{"compound": "potassium telluride (K2Te)", "space_group": "No. 129", "method": "PBEsol+D3", "unit cell volume (6 atoms) [Å³]": 237.3}
{"compound": "Ni7Ge", "space_group": "No. 225", "method": "PET-OMat-S (machine-learned potential)", "unit cell volume (Z = 4) [Å³]": 354.0}
{"compound": "Al3B5N4As4", "space_group": "No. 8", "method": "DFT (PBE)", "volume of the unit cell [Å³]": 456.9, "number of atoms in the cell": 32, "volume per atom [Å³]": 14.28}
{"compound": "AuAgK4Sb2", "space_group": "No. 12", "method": "DFT (PBE)", "unit-cell volume [Å³]": 560.7, "number of formula units Z": 2}